First-principles data

* film of hafnium nitride (100) (Fm-3m) on sodium yttrium sulfide (10-11) (R-3m): r²SCAN+rVV10 (remark: this method failed a lab check: work of separation) work of interfacial separation 0.84 J/m²
* film of LaRh (010) (Cmcm) on rhodium (110) (Fm-3m): r²SCAN+rVV10 work of interfacial separation 3.56 J/m², shortest nearest-neighbor distance across the interface 2.79 Å, CPD -1.86 eV